Calculated properties

| Formula | Space group | Theory | Result |
|---|---|---|---|
| wurtzite GaSb | - | r²SCAN+rVV10 | band center ε_5p − E_VBM of occupied Sb states -3.16 eV |
| trigonal BiSrRbCl6 | P-31c, no. 163 | r²SCAN+rVV10 | band center ε_3p − E_VBM of occupied Cl states -1.35 eV |
| tetragonal Ga2CuNaSe4 | I-4, no. 82 | r2SCAN | band center ε_4p − E_VBM of occupied Se states -2.87 eV |
| Na2AuInCl6 | P1 | r²SCAN+rVV10 | band center ε_3p − E_VBM of occupied Cl states -2.31 eV |